Computed values

Crystal, Symmetry, Method, Result
K3Hg11, Immm, DFT (r2SCAN), unit cell volume (28 atoms) 824.9 Å³
C1 Fe1 Ru2 Sc1, "P4/mmm, #123", DFT (r2SCAN), unit cell volume (5 atoms) 64.65 Å³; volume per atom 12.93 Å³
O6 P2 Sb1, "Cmcm, #63", DFT (r2SCAN), unit cell volume (36 atoms) 499.7 Å³
Pt2Mo-type MoNi2, Immm, DFT (r2SCAN), volume of the conventional unit cell 72.12 Å³; number of atoms in the cell 6
Ag1 Be3 S4, "P-4m2, #115", r2SCAN+rVV10, unit cell volume 127.8 Å³; number of atoms in the cell 8
Ti1 W4, "R-3m, #166", DFT (PBEsol), "volume of the unit cell (hexagonal axes, Z = 3) 233.4 Å³"
RuAl, R-3m, DFT (PBEsol), "cell volume (hexagonal axes, Z = 3) 79.02 Å³"
Hf2 N1 Sc1, "P6₃/mmc, #194", hybrid DFT (HSE06), conventional cell volume (8 atoms) 141.8 Å³
B1 In2, "P2₁/m, #11", DFT (r2SCAN), cell volume (78 atoms) 1597 Å³; volume per atom 20.47 Å³
BaNi2P2, I4/mmm, r2SCAN+rVV10, cell volume 181.0 Å³; number of formula units Z 2
ordered Ta₄Se₃.₅S₃.₅, "R3, #146", r2SCAN+rVV10, unit-cell volume (hexagonal axes) 1282 Å³; number of atoms in the cell 66
Co7 Nb2, "C2/m, #12", MACE-MPA-0 (machine-learned potential), conventional cell volume 220.8 Å³; number of formula units Z 2; volume per atom 12.26 Å³
In7 Mg2, "P-31m, #162", PET-OMat-S (machine-learned potential), unit cell volume (Z = 1) 234.2 Å³
Al2 As2 Sr1, "R-3m, #166", DFT (r2SCAN), "volume of the conventional unit cell (hexagonal axes, Z = 3) 371.8 Å³; volume per atom 24.79 Å³"
ScGa2YN4, Pmm2, DFT (PBEsol), unit cell volume 108.7 Å³; number of formula units Z 1
Ca2FeRu3Si2P2, C2, PET-OMat-S (machine-learned potential), volume of the conventional unit cell (Z = 2) 323.1 Å³
Ca1 Hf2 Pt2, "I4/mmm, #139", HSEsol, cell volume V 221.7 Å³; number of atoms in the cell 10; volume per atom 22.17 Å³
Hg2 S1 Se1, "R3m, #160", DFT (r2SCAN), unit-cell volume (hexagonal axes) 334.7 Å³; number of formula units Z 3
N4 Nb1 O2 Ta1 Y2, "Pm, #6", hybrid DFT (HSE06), unit-cell volume 129.3 Å³; number of formula units Z 1
PtPdSi2, R3m, DFT (PBEsol), "volume of the conventional unit cell (hexagonal axes, Z = 3) 171.1 Å³"
FeGaAs2, I-42d, DFT (r2SCAN), cell volume V 353.8 Å³; number of atoms in the cell 16; volume per atom 22.11 Å³
C₇H₉LiO₉S, "P-1, #2", r2SCAN+rVV10, unit cell volume 493.6 Å³; number of atoms in the cell 54
Au4 Sn12 Sr1, "Im-3, #204", DFT (r2SCAN), unit cell volume (34 atoms) 896.6 Å³
Al1 Ga2 P1 Sb2, "P3m1, #156", optB88-vdW, volume of the conventional unit cell 161.4 Å³; number of formula units Z 1; volume per atom 26.90 Å³
Lu1 O6 Sc3, "R3, #146", DFT (r2SCAN), unit cell volume (hexagonal axes) 363.3 Å³; number of formula units Z 3; volume per atom 12.11 Å³
Ag1 F6 Tl1 V1, "F-43m, #216", DFT (PBEsol), cell volume 608.4 Å³; number of formula units Z 4; volume per atom 16.90 Å³
Ge1 Ni1 Pd1 Si1, "Pm, #6", DFT (PBE), cell volume V 116.3 Å³; number of atoms in the cell 8
alpha-BeCl2, Ibam, r2SCAN+rVV10, unit cell volume (Z = 4) 260.0 Å³; volume per atom 21.67 Å³
Ti1 W1, "Cmmm, #65", DFT (r2SCAN), conventional cell volume 64.00 Å³; number of atoms in the cell 4
lithium holmium fluoride, "I4₁/a, #88", DFT (r2SCAN), volume of the conventional unit cell (Z = 4) 279.8 Å³; volume per atom 11.66 Å³
half-Heusler titanium cobalt antimonide, "F-43m, #216", revPBE+D3, unit cell volume (12 atoms) 193.8 Å³
zinc-blende aluminum phosphide, "F-43m, #216", PET-OMat-S (machine-learned potential), volume of the conventional unit cell (8 atoms) 167.1 Å³; volume per atom 20.89 Å³